First-principles data

| Crystal | Symmetry | Theory | Remark | Result |
|---|---|---|---|---|
| Ge2Si9Sn | Cm | PET-OMat-S (machine-learned potential) | - | volume of the conventional unit cell 528.0 Å³; number of atoms in the cell 24 |
| LiZnPS4 | P-421m | r2SCAN+rVV10 | - | volume of the conventional unit cell 291.5 Å³; number of atoms in the cell 14 |
| BeSeTe3Zn3 | Pmm2 | r2SCAN meta-GGA | - | volume of the conventional unit cell 203.8 Å³; number of atoms in the cell 8 |
| KPt2 | Fd-3m | GGA-PBE | - | volume of the conventional unit cell 479.5 Å³; number of atoms in the cell 24 |
| AlTa | P-6m2 | r2SCAN meta-GGA | - | volume of the conventional unit cell (Z = 1) 34.10 Å³ |
| ordered Cs0.5Rb0.5AuO2 | Amm2 | DFT-LDA | doubtful: it relaxed to a cell whose proportions differ from the given one's by over 8% | volume of the conventional unit cell 329.9 Å³; number of atoms in the cell 16 |
| CHf2N3Ti2 | P4mm | HSE06 hybrid DFT | - | volume of the conventional unit cell 86.29 Å³; number of formula units Z 1; volume per atom 10.79 Å³ |
| Co3RuSi8 | C2/m | GFN1-xTB (tight binding) | - | volume of the conventional unit cell (Z = 2) 345.1 Å³; volume per atom 14.38 Å³ |
| WVO4 | Pnc2 | r2SCAN meta-GGA | - | volume of the conventional unit cell 129.6 Å³; number of formula units Z 2; volume per atom 10.80 Å³ |
| Sc2RuIr | Fm-3m | PET-MAD-S 1.6 (machine-learned potential) | - | volume of the conventional unit cell 261.7 Å³; number of formula units Z 4 |
| LaMnP2Ru | F222 | SevenNet-l3i5 (machine-learned potential) | - | volume of the conventional unit cell 1033 Å³; number of atoms in the cell 60 |
| Ag2GeHgTe4 | I-42m | MACE-MPA-0 (machine-learned potential) | - | volume of the conventional unit cell 538.3 Å³; number of formula units Z 2 |
| GeNb5WSeS6 | Pm | r2SCAN meta-GGA | - | volume of the conventional unit cell 281.1 Å³; number of formula units Z 1 |
| Hg2S | Pn-3m | GGA-PBEsol | - | volume of the conventional unit cell 209.7 Å³; number of formula units Z 2 |
| cubic perovskite CaO3Sn | - | PET-OMAD-S (machine-learned potential) | - | volume of the conventional unit cell (5 atoms) 64.94 Å³; volume per atom 12.99 Å³ |
| AgMg3Te5Tl | P1 | r2SCAN+rVV10 | - | volume of the conventional unit cell (Z = 1) 338.6 Å³ |
| BiP2S7Tl2 | C2/c | SCAN | - | volume of the conventional unit cell (Z = 8) 2519 Å³ |
| CNRuW | Pmm2 | GGA-PBE | - | volume of the conventional unit cell 40.95 Å³; number of formula units Z 1; volume per atom 10.24 Å³ |
| Cd7P16Sn | P1 | r2SCANh | - | volume of the conventional unit cell 563.3 Å³; number of atoms in the cell 24 |
| AgCuAl3 | P3m1 | EAM (force field) | - | volume of the conventional unit cell 85.84 Å³; number of formula units Z 1 |
| Ag2BaSi | P63/mmc | r2SCAN meta-GGA | - | volume of the conventional unit cell 202.6 Å³; number of atoms in the cell 8 |
| Nb3Rh | Pm-3n | MACE-MPA-0 (machine-learned potential) | - | volume of the conventional unit cell (8 atoms) 138.6 Å³ |
| GaInN2 | P3m1 | GGA-PBEsol | - | volume of the conventional unit cell 53.60 Å³; number of formula units Z 1; volume per atom 13.40 Å³ |
| CaMnN3Ti | C2/m | r2SCAN meta-GGA | - | volume of the conventional unit cell (Z = 4) 277.9 Å³ |
| Cu4NaSe3 | P4/mmm | r2SCAN meta-GGA | - | volume of the conventional unit cell 146.1 Å³; number of atoms in the cell 8 |
| δ-S3Y2 | - | r2SCANh | - | volume of the conventional unit cell 716.4 Å³; number of atoms in the cell 30 |
| As2K4PPb4Sb | Cm | r2SCAN meta-GGA | - | volume of the conventional unit cell 819.1 Å³; number of formula units Z 2; volume per atom 34.13 Å³ |
| Mg3Sb4ScTi | C2 | r2SCAN+rVV10 | - | volume of the conventional unit cell (Z = 16) 3803 Å³ |
| FeLiO6Si2 | P32 | r2SCAN+U | - | volume of the conventional unit cell 776.4 Å³; number of atoms in the cell 30 |
| In4Te3 | R-3m | GGA-PBE | - | volume of the conventional unit cell (hexagonal axes, 21 atoms) 671.7 Å³ |
| CdCuO4Sn2 | P4mm | PBE+D3(BJ) | - | volume of the conventional unit cell 118.6 Å³; number of atoms in the cell 8; volume per atom 14.82 Å³ |
| ZrTiVSi3 | Amm2 | GGA-PBEsol | - | volume of the conventional unit cell (12 atoms) 181.4 Å³; volume per atom 15.11 Å³ |